With PBE, we obtain for Co2CrTaB2 (P-62m) a cell volume V of 181.6 Å³ and a number of atoms in the cell of 18.
With PBE, we obtain for wurtzite BeS a volume of the conventional unit cell (Z = 2) of 58.01 Å³.
With PBE, we obtain for Sn2Cs2O3 (R-3m) a cell volume (hexagonal axes, Z = 3) of 581.7 Å³.
With LDA, we obtain for Sn2YMg (P4/mmm) a cell volume V (Z = 1) of 92.83 Å³.
With r2SCAN, we obtain for ScY3C2Se2 (P3m1) a volume of the conventional unit cell of 154.6 Å³, a number of atoms in the cell of 8 and a volume per atom of 19.33 Å³.
Calculations on Zn2PtSr2 (C2/m) with r2SCAN yield a volume of the conventional unit cell (20 atoms) of 517.2 Å³ and a volume per atom of 25.86 Å³.
Calculations on TiPbSr2O6 (I4/m) with PBE yield a unit cell volume (Z = 2) of 275.2 Å³.
With LDA, we obtain for ZrBr4 (P2/c) a unit-cell volume (Z = 2) of 296.5 Å³.
With PBEsol, we obtain for In5N2PAs2 (R3m) a cell volume (hexagonal axes) of 662.8 Å³ and a number of formula units Z of 3.
With PBEsol, we obtain for LiMgSc8Au2Zn4 (P2/m) a cell volume (Z = 1) of 303.1 Å³ and a volume per atom of 18.94 Å³.
Calculations on Ni4W (I4/m) with PBEsol yield a unit cell volume of 112.7 Å³ and a number of atoms in the cell of 10.
With PET-MAD-S 1.6 (machine-learned potential), we obtain for RbLiGeF6 (P312) a unit cell volume of 138.3 Å³ and a number of formula units Z of 1.
With r2SCAN, we obtain for Ga4La3Ge (I4/mcm) a cell volume V of 795.8 Å³ and a number of atoms in the cell of 32.
Calculations on PtB (P-3m1) with PBE yield a unit cell volume of 47.08 Å³, a number of atoms in the cell of 4 and a volume per atom of 11.77 Å³.
With HSE06, we obtain for Lu6TeS12 (R-3) a unit-cell volume (hexagonal axes, 57 atoms) of 1298 Å³.
Calculations on AgIrCu2 (P4/mmm) with HSE03 yield a unit-cell volume (4 atoms) of 54.69 Å³.
With PBEsol, we obtain for In2Al2PAsSb2 (Fmm2) a cell volume V of 885.1 Å³ and a number of formula units Z of 4.
With r2SCAN, we obtain for GaIrTiBe (F-43m) a unit cell volume (Z = 4) of 213.0 Å³.
With r2SCAN+rVV10, we obtain for magnesite (MgCO3) (R-3c) a volume of the unit cell (hexagonal axes, Z = 6) of 275.2 Å³ and a volume per atom of 9.173 Å³.
With r2SCAN, we obtain for monoclinic Sm2O3 a volume of the unit cell of 448.5 Å³ and a number of formula units Z of 6.
Calculations on Ag2Ta3 (Fmmm) with r2SCAN+SOC yield a unit cell volume of 350.4 Å³ and a number of formula units Z of 4.
With PBEsol+D3, we obtain for TlInO2 (R-3m) a volume of the unit cell (hexagonal axes, Z = 3) of 183.1 Å³.
With r2SCAN, we obtain for Ga5Co6Cr (Cmmm) a conventional cell volume (Z = 2) of 279.6 Å³.
Calculations on Sn3P4 (P-43m) with MACE-MPA-0 (machine-learned potential) yield a unit cell volume of 180.4 Å³, a number of atoms in the cell of 7 and a volume per atom of 25.76 Å³.
With PBEsol, we obtain for Be2Cd3S3Te2 (I-4m2) a cell volume V (Z = 2) of 470.7 Å³.
With r2SCAN, we obtain for CdMg2P2 (I-42d) a volume of the unit cell (20 atoms) of 451.4 Å³ and a volume per atom of 22.57 Å³.
With PBEsol+D3(BJ)-ATM, we obtain for CdBe3S3Se (Pmm2) a cell volume of 133.5 Å³, a number of formula units Z of 1 and a volume per atom of 16.69 Å³.
Calculations on Au3Ni5 (Cmmm) with SevenNet-0 (machine-learned potential) yield a volume of the unit cell of 217.4 Å³, a number of formula units Z of 2 and a volume per atom of 13.59 Å³.
With r2SCAN, we obtain for AlMo2B2 (Pmmn) a unit cell volume of 110.5 Å³ and a number of atoms in the cell of 10.
With PET-OMat-S (machine-learned potential), we obtain for InV2C (P6_3/mmc) a cell volume V of 107.9 Å³ and a number of formula units Z of 2.
With r2SCAN, we obtain for AlIn2NaF6 (Fm-3m) a volume of the unit cell (Z = 4) of 571.6 Å³.
Calculations on Ga3P2N (Cc) with PBE yield a unit cell volume (24 atoms) of 416.2 Å³.